Computed values

Q: What does r²SCAN + spin-orbit coupling give for rhombohedral scandium sesquiselenide (R-3) (remark: The undoped crystal's own electrons and holes change the coefficient by 10 μV/K or more up to 10¹⁸ per cm³ at 900 K, and the second set's often at heavier doping and lower temperature too. Those values hang on the gap, and on giving electrons and holes the same relaxation time. r2SCAN usually makes a gap too narrow. HSE06 gives these bands a gap of 1.68 eV)?
A: The intrinsic S at T = 600 K (DOS scattering model) is 923 μV/K and the intrinsic S at T = 900 K (DOS scattering model) is 610 μV/K.

Q: What does r²SCAN + spin-orbit coupling give for monoclinic In2HfS3 (P2_1/m) (remark: The undoped crystal's own electrons and holes change the coefficient by 10 μV/K or more up to 10¹⁹ per cm³ at 300 K, up to 10²⁰ at 600 K and up to 10²⁰ at 900 K, and the second set's often at heavier doping and lower temperature too. Those values, of which some even have their sign reversed, hang on the gap, and on giving electrons and holes the same relaxation time. r2SCAN usually makes a gap too narrow. HSE06 gives these bands a gap of 0.11 eV)?
A: The intrinsic S at T = 300 K (DOS scattering model) is -20 μV/K, the intrinsic S at T = 600 K (DOS scattering model) is 3 μV/K and the intrinsic S at T = 900 K (DOS scattering model) is 20 μV/K.